{"formula": "monoclinic B2S3", "xc": "revPBE", "remark": "it relaxed far from the starting structure", "formation energy [eV per atom]": -0.45, "observed": "formation enthalpy = -60.3 kcal/mol (298.15 K, crystalline)"}
{"formula": "Fm-3m TaC(100) on F-43m AgI(100), fit 2", "xc": "r²SCAN+rVV10", "shortest distance across [Å]": 2.23, "interface dipole [eV]": -0.804}
{"formula": "ordered Cs0.5Rb0.5PbI3", "sg": "Pmn21, no. 31", "xc": "HLE17", "electron effective mass [electron masses]": 0.69}
{"formula": "AgAuF6", "sg": "P312", "xc": "r2SCAN", "remark": "signs depend on the cell's orientation", "piezoelectric strain coefficient (d14) [pC/N]": 11.8, "piezoelectric strain coefficient (d22) [pC/N]": -9.9}
{"formula": "AlPdSr2O6", "sg": "I4/m, no. 87", "xc": "r2SCAN", "calculated whole band gap of the insulating spin [eV]": 1.12}
{"formula": "Sn2PtAc", "sg": "Cmcm, no. 63", "xc": "r2SCAN", "mean Bader charge (Ac) [e]": 1.72, "mean Bader charge (Pt) [e]": -1.50, "mean Bader charge (Sn) [e]": -0.11}
{"formula": "InNaK2I6", "sg": "R3, no. 146", "xc": "r²SCAN+rVV10", "volume [Å³ per atom]": 40.4}
{"formula": "NiRuAl2", "sg": "P4/mmm", "xc": "r2SCAN", "elastic constant (C11) [GPa]": 316, "elastic constant (C12) [GPa]": 133, "elastic constant (C13) [GPa]": 124, "elastic constant (C33) [GPa]": 351, "elastic constant (C44) [GPa]": 119, "elastic constant (C66) [GPa]": 139}